Calculated properties

- orthorhombic K₂NaH₂F (Cmcm): vdW-DF-cx E_f -1.18 eV per atom
- R-Nb₂O₅, Oᵢ defect: r²SCAN with HSE06 band edges (remark: further charges may be stable) E(0/2-) - E_VBM 1.84 eV, E_CBM - E(0/2-) 1.88 eV
- Rb3TlF6 (I4/mmm): DFT (r2SCAN) in-plane (ab) hole effective mass 0.97 m₀
- Mg2VPt3Sb3 (Cc): DFT (r2SCAN) E_hull 5 meV atom⁻¹, cohesive energy per atom 4.34 eV per atom, density ρ 9.65 g/cc, ΔHf (incl. SOC) -0.684 eV per atom
- orthorhombic Cu₃Mn₄O₁₂ (copper manganese oxide) (Immm): r²SCAN+U partial DOS of Cu 3d states at EF per eV and Cu atom 0.12, partial DOS of Mn 3d states at EF per eV and Mn atom 0.060, partial DOS of O 2p states at EF per eV and O atom 0.080
- cubic indium arsenide (100)/orthorhombic Sr₃As₄(110) stack: r²SCAN+rVV10 separation work 1.28 J/m2, minimum distance across the interface d_min 2.43 Å, potential step due to the interface dipole 1.13 eV
- MgHgSn2As4 (I-4), (110) surface, ending in MgSnAs2 over HgSnAs2, from the bulk band edges: r²SCAN+rVV10 valence band maximum below the vacuum level 5.02 eV
- hexagonal Y₄MnOS₆ (P6₃mc): DFT (r2SCAN) mean combined spin moment of each Mn atom and the polarization it induces 5 μ_B